* Co1 Mo1 (space group P4/mmm), +1% (001) biaxial strain: HSE06 hybrid DFT softest optical mode frequency at q = 0 (negative if unstable) 171.0 cm⁻¹
* HfRu2P2 (space group I4/mmm): PET-MAD-S 1.6 (machine-learned potential) softest optical mode frequency at q = 0 (negative if unstable) 80.08 cm⁻¹
* As2 Cd1 O6 Pb1 (space group R3): r2SCAN meta-GGA softest optical mode frequency at q = 0 (negative if unstable) 58.12 cm⁻¹, mean high-frequency relative permittivity 4.188, direction-averaged n(0) 2.046
* Cd3 Se4 Sn1 (space group I4̄2m): PET-OMAD-S (machine-learned potential) softest optical mode frequency at q = 0 (negative if unstable) 34.24 cm⁻¹
* S3 Se2 Sn3 Te1 (space group P3m1): r2SCAN+rVV10 softest optical mode frequency at q = 0 (negative if unstable) 17.26 cm⁻¹
* Al1 N4 Y3 (space group R3m): MACE-MPA-0 (machine-learned potential) softest optical mode frequency at q = 0 (negative if unstable) 41.92 cm⁻¹
* Nb1 Pt2 Zn1 (space group P4/mmm): r2SCAN meta-GGA softest optical mode frequency at q = 0 (negative if unstable) 88.59 cm⁻¹
* O11 Sc2 Si3 Sn1 (space group P1): r2SCAN+D3(BJ) softest optical mode frequency at q = 0 (negative if unstable) 65.63 cm⁻¹
* wurtzite magnesium telluride: r2SCAN meta-GGA softest optical mode frequency at q = 0 (negative if unstable) 41.85 cm⁻¹, average lattice thermal conductivity at room temperature 16.18 W m⁻¹ K⁻¹, κL perpendicular to c at room temperature 15.19 W m⁻¹ K⁻¹, phonon thermal conductivity along the c-axis at room temperature 18.15 W m⁻¹ K⁻¹, average lattice thermal conductivity of the isotopically pure crystal at room temperature 17.10 W m⁻¹ K⁻¹
* lead diselenide (PbSe₂) (space group I4/mcm), -0.75% (001) biaxial strain: GFN1-xTB (tight binding) softest optical mode frequency at q = 0 (negative if unstable) 24.54 cm⁻¹
* platinous sulfide (PtS) (space group P4₂/m), -4.5% axial strain in the [110] direction: PET-MAD-S 1.6 (machine-learned potential) softest optical mode frequency at q = 0 (negative if unstable) 85.20 cm⁻¹
* InGa5P3As3 (space group P3m1): DFT (PBEsol) softest optical mode frequency at q = 0 (negative if unstable) 35.63 cm⁻¹